Within r²SCAN+D3, rock-salt europium selenide (remark: the same as its TO mode, since it is a metal in this method) is found to have a zone-centre longitudinal optic mode frequency of 140 cm^-1. In the lab, EuSe (Fm-3m) shows a zone-centre LO phonon of 176 cm⁻¹ (cubic, 4.2 K, Raman scattering).
Within r²SCAN+D4, rock-salt niobium carbide [#225] (remark: the same as its TO mode, since it is a metal in this method) is found to have a zone-centre longitudinal optic mode frequency of 516 cm^-1.